{"compound": "monoclinic Cd4 Hf1 O8 Si1", "space_group": "P2/m, No. 10", "method": "MACE-MPA-0 (machine-learned potential)", "unit cell volume (14 atoms) [Å³]": 174.5}
{"compound": "rhombohedral Ag1 Ba2 I6 Tl1", "space_group": "R3, No. 146", "method": "r²SCAN+D4", "unit cell volume (hexagonal axes) [Å³]": 1383, "number of formula units Z": 3}
{"compound": "rhombohedral Cr1 F6", "space_group": "R-3, No. 148", "method": "r²SCAN+rVV10", "remark": "doubtful: two programs disagree under rev-vdW-DF2", "unit cell volume (hexagonal axes, 21 atoms) [Å³]": 245.6, "volume per atom [Å³]": 11.69}
{"compound": "tetragonal Mn1 Ti4", "space_group": "I4/m, No. 87", "method": "HSE03", "unit cell volume (10 atoms) [Å³]": 156.0}
{"compound": "NF3", "space_group": "R3c", "method": "rev-vdW-DF2", "unit cell volume (hexagonal axes) [Å³]": 373.9, "number of atoms in the cell": 24}
{"compound": "CsCl-type TiFe", "method": "SevenNet-0 (machine-learned potential)", "unit cell volume (2 atoms) [Å³]": 25.82}
{"compound": "orthorhombic Ba2 Bi1", "space_group": "Pnma, No. 62", "method": "r²SCAN+rVV10", "unit cell volume [Å³]": 519.6, "number of formula units Z": 4}
{"compound": "Na2Au3Tl", "space_group": "R-3m", "method": "DFT (PBE)", "unit cell volume (hexagonal axes) [Å³]": 411.3, "number of atoms in the cell": 18}
{"compound": "cubic H6 K2 Mg1 Zn1", "space_group": "Fm-3m, No. 225", "method": "HSE06 hybrid DFT", "unit cell volume [Å³]": 483.6, "number of atoms in the cell": 40, "volume per atom [Å³]": 12.09}
{"compound": "tetragonal Cd1 Hg3 Pd4", "space_group": "I4/mmm, No. 139", "method": "r2SCAN meta-GGA", "unit cell volume [Å³]": 277.4, "number of formula units Z": 2}
{"compound": "tetragonal S2 Sn1", "space_group": "I-42d, No. 122", "method": "r2SCAN meta-GGA", "unit cell volume (Z = 4) [Å³]": 347.5, "volume per atom [Å³]": 28.96}
{"compound": "monoclinic P4 Ta1 V1", "space_group": "Cm, No. 8", "method": "r2SCAN meta-GGA", "unit cell volume (12 atoms) [Å³]": 177.8}